Calculated properties

Sc2Fe2GeSiC [Cm] by DFT-r2SCAN → energy above the convex hull 9 meV/atom, crystal binding energy relative to isolated atoms 5.34 eV/atom, DOS(E_F) 0.39 per eV per atom, γ_band 6.44 mJ/(mol K²), density 5.19 g/cm³
YScIr2 [Cmmm] by DFT-r2SCAN → energy above the convex hull 62 meV/atom, crystal binding energy relative to isolated atoms 6.53 eV/atom, DOS(E_F) 0.31 per eV per atom, γ_band 2.96 mJ/(mol K²), density 11.77 g/cm³, SOC-corrected formation energy -0.907 eV/atom
Sc3Mg2Ni3 [P63/mcm] by DFT-r2SCAN → energy above the convex hull 76 meV/atom, crystal binding energy relative to isolated atoms 3.96 eV/atom, DOS(E_F) 0.80 per eV per atom, γ_band 15.04 mJ/(mol K²), density 4.33 g/cm³
Mn6Ga2CN [Fm-3m] by DFT-r2SCAN → energy above the convex hull 0.0 meV/atom, crystal binding energy relative to isolated atoms 4.06 eV/atom, DOS(E_F) 0.28 per eV per atom, γ_band 6.6 mJ/(mol K²), density 6.64 g/cm³
TmRu2Ge2 [I4/mmm] by DFT-r2SCAN → energy above the convex hull 0.0 meV/atom, DOS(E_F) 0.43 per eV per atom, γ_band 5.10 mJ/(mol K²), density 9.90 g/cm³
Ca4PdAg2 [R-3m] by DFT-r2SCAN → energy above the convex hull 75 meV/atom, crystal binding energy relative to isolated atoms 2.93 eV/atom, DOS(E_F) 0.50 per eV per atom, γ_band 8.33 mJ/(mol K²), density 4.20 g/cm³
Ti4InC2S [P-6m2] by DFT-r2SCAN → energy above the convex hull 0.0 meV/atom, crystal binding energy relative to isolated atoms 6.03 eV/atom, DOS(E_F) 0.26 per eV per atom, γ_band 4.88 mJ/(mol K²), density 5.47 g/cm³
La2Cu7Ga3 [P2/m] by DFT-r2SCAN → energy above the convex hull 15 meV/atom, crystal binding energy relative to isolated atoms 3.97 eV/atom, DOS(E_F) 0.43 per eV per atom, γ_band 12.1 mJ/(mol K²), density 7.88 g/cm³
ScTi2 [Cmcm] by DFT-r2SCAN → energy above the convex hull 60 meV/atom, crystal binding energy relative to isolated atoms 4.41 eV/atom, DOS(E_F) 0.38 per eV per atom, γ_band 2.70 mJ/(mol K²), density 3.94 g/cm³
BaMgIrAl2 [P4/mmm] by DFT-r2SCAN → energy above the convex hull 23 meV/atom, crystal binding energy relative to isolated atoms 4.16 eV/atom, DOS(E_F) 0.33 per eV per atom, γ_band 3.85 mJ/(mol K²), density 5.71 g/cm³, SOC-corrected formation energy -0.537 eV/atom
Ca3TbTi4O12 [Pm] by r²SCAN+U → energy above the convex hull 0.0 meV/atom, DOS(E_F) 0.16 per eV per atom, γ_band 7.4 mJ/(mol K²), density 4.89 g/cm³, total moment (4f moments not included) 1 μB per formula unit
Sc2Rh5SnGe2 [P4/mbm] by DFT-r2SCAN → energy above the convex hull 65 meV/atom, crystal binding energy relative to isolated atoms 5.45 eV/atom, DOS(E_F) 0.43 per eV per atom, γ_band 10.2 mJ/(mol K²), density 8.95 g/cm³, SOC-corrected formation energy -0.816 eV/atom
K3Mn4F12 [Im-3m] by r²SCAN+U → energy above the convex hull 0.0 meV/atom, DOS(E_F) 0.15 per eV per atom, γ_band 6.8 mJ/(mol K²), density 3.38 g/cm³
SrMg3In9 [C2/m] by DFT-r2SCAN → energy above the convex hull 45 meV/atom, crystal binding energy relative to isolated atoms 2.37 eV/atom, DOS(E_F) 0.40 per eV per atom, γ_band 12.1 mJ/(mol K²), density 5.91 g/cm³
ScRuGa [Imma] by DFT-r2SCAN → energy above the convex hull 37 meV/atom, crystal binding energy relative to isolated atoms 5.02 eV/atom, DOS(E_F) 0.57 per eV per atom, γ_band 4.02 mJ/(mol K²), density 7.29 g/cm³
Au8Al2Si [Immm] by DFT-r2SCAN → energy above the convex hull 67 meV/atom, crystal binding energy relative to isolated atoms 3.69 eV/atom, DOS(E_F) 0.27 per eV per atom, γ_band 7.2 mJ/(mol K²), density 14.52 g/cm³, SOC-corrected formation energy -0.140 eV/atom
Ba2RhAg [P21/m] by DFT-r2SCAN → energy above the convex hull 23 meV/atom, crystal binding energy relative to isolated atoms 3.32 eV/atom, DOS(E_F) 0.19 per eV per atom, γ_band 1.84 mJ/(mol K²), density 6.40 g/cm³
LaNi2SbP [P4/nmm] by DFT-r2SCAN → energy above the convex hull 53 meV/atom, crystal binding energy relative to isolated atoms 4.74 eV/atom, DOS(E_F) 0.39 per eV per atom, γ_band 4.65 mJ/(mol K²), density 7.57 g/cm³, SOC-corrected formation energy -0.908 eV/atom
LaAg2GaSn [P4/nmm] by DFT-r2SCAN → energy above the convex hull 49 meV/atom, crystal binding energy relative to isolated atoms 3.61 eV/atom, DOS(E_F) 0.37 per eV per atom, γ_band 4.40 mJ/(mol K²), density 7.89 g/cm³, SOC-corrected formation energy -0.459 eV/atom
SrAgO2 [P4/mmm] by DFT-r2SCAN → energy above the convex hull 0.0 meV/atom, crystal binding energy relative to isolated atoms 4.25 eV/atom, DOS(E_F) 0.15 per eV per atom, γ_band 1.40 mJ/(mol K²), density 6.37 g/cm³
LaYCo [P21/m] by DFT-r2SCAN → energy above the convex hull 90 meV/atom, crystal binding energy relative to isolated atoms 4.25 eV/atom, DOS(E_F) 1.07 per eV per atom, γ_band 7.53 mJ/(mol K²), density 5.98 g/cm³
CrRh5Cu2 [I4/mmm] by DFT-r2SCAN → energy above the convex hull 38 meV/atom, crystal binding energy relative to isolated atoms 4.85 eV/atom, DOS(E_F) 0.86 per eV per atom, γ_band 16.16 mJ/(mol K²), density 10.96 g/cm³
La4Sn2C [I4/mmm] by DFT-r2SCAN → energy above the convex hull 45 meV/atom, crystal binding energy relative to isolated atoms 4.95 eV/atom, DOS(E_F) 0.12 per eV per atom, γ_band 2.03 mJ/(mol K²), density 6.02 g/cm³, SOC-corrected formation energy -0.692 eV/atom
VPdAsO [P4/nmm] by DFT-r2SCAN → energy above the convex hull 412 meV/atom, crystal binding energy relative to isolated atoms 4.58 eV/atom, DOS(E_F) 0.67 per eV per atom, γ_band 6.32 mJ/(mol K²), density 6.87 g/cm³